We ran DFT-r2SCAN on Sr3Pd2Pt2Ga4 (P-3m1, No. 164) and found that its strontium 4d density of states at the Fermi energy per eV per strontium atom is 0.41, its palladium 4d density of states at the Fermi energy per eV per palladium atom is 0.18, its platinum 5d density of states at the Fermi energy per eV per platinum atom is 0.24, its gallium 4s density of states at the Fermi energy per eV per gallium atom is 0.065 and its gallium 4p density of states at the Fermi energy per eV per gallium atom is 0.67. We ran DFT-r2SCAN on Ti3NiIr2Al3 (P-62m) and found that its titanium 3d density of states at the Fermi energy per eV per titanium atom is 0.27, its nickel 3d density of states at the Fermi energy per eV per nickel atom is 0.22, its iridium 5d density of states at the Fermi energy per eV per iridium atom is 0.067 and its aluminum 3p density of states at the Fermi energy per eV per aluminum atom is 0.11. We ran r2SCAN+rVV10 on Ba2Rh3Bi5 (Ibam, No. 72) and found that its barium 5d density of states at the Fermi energy per eV per barium atom is 0.22, its rhodium 4d density of states at the Fermi energy per eV per rhodium atom is 0.57, its bismuth 6s density of states at the Fermi energy per eV per bismuth atom is 0.042 and its bismuth 6p density of states at the Fermi energy per eV per bismuth atom is 0.32. When Ba2Pd2Cu (Immm, No. 71) is calculated with DFT-r2SCAN, the barium 5d density of states at the Fermi energy per eV per barium atom is 0.44, the palladium 4d density of states at the Fermi energy per eV per palladium atom is 0.12 and the copper 3d density of states at the Fermi energy per eV per copper atom is 0.069. When Zr4Pt2N (Fd-3m, No. 227) is calculated with DFT-r2SCAN, the zirconium 4d density of states at the Fermi energy per eV per zirconium atom is 0.25, the platinum 5d density of states at the Fermi energy per eV per platinum atom is 0.082 and the nitrogen 2p density of states at the Fermi energy per eV per nitrogen atom is 0.011. We ran DFT-r2SCAN on CaRhGa3 (I4mm) and found that its calcium 3d density of states at the Fermi energy per eV per calcium atom is 0.38, its rhodium 4d density of states at the Fermi energy per eV per rhodium atom is 0.66, its gallium 4s density of states at the Fermi energy per eV per gallium atom is 0.051 and its gallium 4p density of states at the Fermi energy per eV per gallium atom is 0.42. When YZrSb2 (R-3m, No. 166) is calculated with r2SCAN+rVV10, the yttrium 4d density of states at the Fermi energy per eV per yttrium atom is 0.42, the zirconium 4d density of states at the Fermi energy per eV per zirconium atom is 1.41, the antimony 5s density of states at the Fermi energy per eV per antimony atom is 0.008 and the antimony 5p density of states at the Fermi energy per eV per antimony atom is 0.13. When VCoRh (Cm, No. 8) is calculated with DFT-r2SCAN, the vanadium 3d density of states at the Fermi energy per eV per vanadium atom is 0.88, the cobalt 3d density of states at the Fermi energy per eV per cobalt atom is 0.59 and the rhodium 4d density of states at the Fermi energy per eV per rhodium atom is 0.34. When Sr3LaFe4O12 (Im-3m, No. 229) is calculated with r2SCAN+U, the strontium 4d density of states at the Fermi energy per eV per strontium atom is 0.001, the lanthanum 5d density of states at the Fermi energy per eV per lanthanum atom is 0.002, the lanthanum 4f density of states at the Fermi energy per eV per lanthanum atom is 0.002, the iron 3d density of states at the Fermi energy per eV per iron atom is 0.13 and the oxygen 2p density of states at the Fermi energy per eV per oxygen atom is 0.14. When Ti3Cu3O (Fd-3m) is calculated with DFT-r2SCAN, the titanium 3d density of states at the Fermi energy per eV per titanium atom is 1.01, the copper 3d density of states at the Fermi energy per eV per copper atom is 0.15 and the oxygen 2p density of states at the Fermi energy per eV per oxygen atom is 0.040. When Au4In2SnSb (Fmmm) is calculated with DFT-r2SCAN, the gold 5d density of states at the Fermi energy per eV per gold atom is 0.081, the indium 5s density of states at the Fermi energy per eV per indium atom is 0.12, the indium 5p density of states at the Fermi energy per eV per indium atom is 0.37, the tin 5s density of states at the Fermi energy per eV per tin atom is 0.092, the tin 5p density of states at the Fermi energy per eV per tin atom is 0.52 and the antimony 5s density of states at the Fermi energy per eV per antimony atom is 0.057. When LaZn3 (Pmmn, No. 59) is calculated with DFT-r2SCAN, the lanthanum 5d density of states at the Fermi energy per eV per lanthanum atom is 1.39, the lanthanum 4f density of states at the Fermi energy per eV per lanthanum atom is 0.12 and the zinc 3d density of states at the Fermi energy per eV per zinc atom is 0.010. When Y2AgGa2 (C2/m) is calculated with DFT-r2SCAN, the yttrium 4d density of states at the Fermi energy per eV per yttrium atom is 0.67, the silver 4d density of states at the Fermi energy per eV per silver atom is 0.063, the gallium 4s density of states at the Fermi energy per eV per gallium atom is 0.012 and the gallium 4p density of states at the Fermi energy per eV per gallium atom is 0.34. When Sc3FeCo8 (R3m, No. 160) is calculated with DFT-r2SCAN, the scandium 3d density of states at the Fermi energy per eV per scandium atom is 0.45, the iron 3d density of states at the Fermi energy per eV per iron atom is 0.88 and the cobalt 3d density of states at the Fermi energy per eV per cobalt atom is 1.04. We ran DFT-r2SCAN on Cu5ZnGa2 (I4/mmm, No. 139) and found that its copper 3d density of states at the Fermi energy per eV per copper atom is 0.084, its zinc 3d density of states at the Fermi energy per eV per zinc atom is 0.007, its gallium 4s density of states at the Fermi energy per eV per gallium atom is 0.081 and its gallium 4p density of states at the Fermi energy per eV per gallium atom is 0.28. We ran DFT-r2SCAN on BaY4Al5 (P4/mmm, No. 123) and found that its barium 5d density of states at the Fermi energy per eV per barium atom is 0.62, its yttrium 4d density of states at the Fermi energy per eV per yttrium atom is 0.49 and its aluminum 3p density of states at the Fermi energy per eV per aluminum atom is 0.26. When Gd3IrGa2AlGe2 (Amm2) is calculated with DFT-r2SCAN, the germanium 4s density of states at the Fermi energy per eV per germanium atom is 0.009 and the germanium 4p density of states at the Fermi energy per eV per germanium atom is 0.077. We ran DFT-r2SCAN on CoPt5Bi (P4/mmm, No. 123) and found that its cobalt 3d density of states at the Fermi energy per eV per cobalt atom is 0.71, its platinum 5d density of states at the Fermi energy per eV per platinum atom is 0.54, its bismuth 6s density of states at the Fermi energy per eV per bismuth atom is 0.087 and its bismuth 6p density of states at the Fermi energy per eV per bismuth atom is 0.27. When UN (R-3m, No. 166) is calculated with DFT-r2SCAN, the uranium 6d density of states at the Fermi energy per eV per uranium atom is 0.21, the uranium 5f density of states at the Fermi energy per eV per uranium atom is 0.96 and the nitrogen 2p density of states at the Fermi energy per eV per nitrogen atom is 0.024. We ran r2SCAN+rVV10 on NbV2MoTe8 (Pmm2, No. 25) and found that its niobium 4d density of states at the Fermi energy per eV per niobium atom is 0.88, its vanadium 3d density of states at the Fermi energy per eV per vanadium atom is 0.27, its molybdenum 4d density of states at the Fermi energy per eV per molybdenum atom is 0.72, its tellurium 5s density of states at the Fermi energy per eV per tellurium atom is 0.006 and its tellurium 5p density of states at the Fermi energy per eV per tellurium atom is 0.15. When V2GeN (P6_3/mmc, No. 194) is calculated with DFT-r2SCAN, the vanadium 3d density of states at the Fermi energy per eV per vanadium atom is 0.72, the germanium 4s density of states at the Fermi energy per eV per germanium atom is 0.012, the germanium 4p density of states at the Fermi energy per eV per germanium atom is 0.12 and the nitrogen 2p density of states at the Fermi energy per eV per nitrogen atom is 0.056. When Sr2Ag6P5 (I4/mmm, No. 139) is calculated with DFT-r2SCAN, the strontium 4d density of states at the Fermi energy per eV per strontium atom is 0.068, the silver 4d density of states at the Fermi energy per eV per silver atom is 0.064 and the phosphorus 3p density of states at the Fermi energy per eV per phosphorus atom is 0.32. When Cu2ZnTe3 (Cc) is calculated with r2SCAN+rVV10, the copper 3d density of states at the Fermi energy per eV per copper atom is 0.44, the zinc 3d density of states at the Fermi energy per eV per zinc atom is 0.023, the tellurium 5s density of states at the Fermi energy per eV per tellurium atom is 0.011 and the tellurium 5p density of states at the Fermi energy per eV per tellurium atom is 0.86. We ran DFT-r2SCAN on CrPd5Au2 (I4/mmm, No. 139) and found that its chromium 3d density of states at the Fermi energy per eV per chromium atom is 1.37, its palladium 4d density of states at the Fermi energy per eV per palladium atom is 0.90 and its gold 5d density of states at the Fermi energy per eV per gold atom is 0.14. When SrNi4Ga2 (I4/mcm, No. 140) is calculated with DFT-r2SCAN, the strontium 4d density of states at the Fermi energy per eV per strontium atom is 0.39, the nickel 3d density of states at the Fermi energy per eV per nickel atom is 0.92, the gallium 4s density of states at the Fermi energy per eV per gallium atom is 0.084 and the gallium 4p density of states at the Fermi energy per eV per gallium atom is 0.58. We ran DFT-r2SCAN on Zr4InC3 (P6_3/mmc, No. 194) and found that its zirconium 4d density of states at the Fermi energy per eV per zirconium atom is 0.32, its indium 5s density of states at the Fermi energy per eV per indium atom is 0.033, its indium 5p density of states at the Fermi energy per eV per indium atom is 0.17 and its carbon 2p density of states at the Fermi energy per eV per carbon atom is 0.037. When Hf3NbZn2 (P4/mmm, No. 123) is calculated with DFT-r2SCAN, the hafnium 5d density of states at the Fermi energy per eV per hafnium atom is 0.96, the niobium 4d density of states at the Fermi energy per eV per niobium atom is 1.53 and the zinc 3d density of states at the Fermi energy per eV per zinc atom is 0.017. When AgNb4S8 (R3m, No. 160) is calculated with r2SCAN+rVV10, the silver 4d density of states at the Fermi energy per eV per silver atom is 0.020, the niobium 4d density of states at the Fermi energy per eV per niobium atom is 1.03 and the sulfur 3p density of states at the Fermi energy per eV per sulfur atom is 0.14. When Sc6SiS4 (Cmcm, No. 63) is calculated with DFT-r2SCAN, the scandium 3d density of states at the Fermi energy per eV per scandium atom is 0.86, the silicon 3p density of states at the Fermi energy per eV per silicon atom is 0.11 and the sulfur 3p density of states at the Fermi energy per eV per sulfur atom is 0.052. When Gd4PtCd (F-43m, No. 216) is calculated with DFT-r2SCAN, the gadolinium 5d density of states at the Fermi energy per eV per gadolinium atom is 0.82, the gadolinium 4f density of states at the Fermi energy per eV per gadolinium atom is 0.045, the platinum 5d density of states at the Fermi energy per eV per platinum atom is 0.13 and the cadmium 4d density of states at the Fermi energy per eV per cadmium atom is 0.013. We ran DFT-r2SCAN on YMg2Pd4In (R-3m) and found that its yttrium 4d density of states at the Fermi energy per eV per yttrium atom is 0.62, its palladium 4d density of states at the Fermi energy per eV per palladium atom is 0.19, its indium 5s density of states at the Fermi energy per eV per indium atom is 0.059 and its indium 5p density of states at the Fermi energy per eV per indium atom is 0.62. When Mn2Am2O7 (Fd-3m, No. 227) is calculated with r2SCAN+U, the manganese 3d density of states at the Fermi energy per eV per manganese atom is 0.37, the americium 6d density of states at the Fermi energy per eV per americium atom is 0.067, the americium 5f density of states at the Fermi energy per eV per americium atom is 1.35 and the oxygen 2p density of states at the Fermi energy per eV per oxygen atom is 0.15.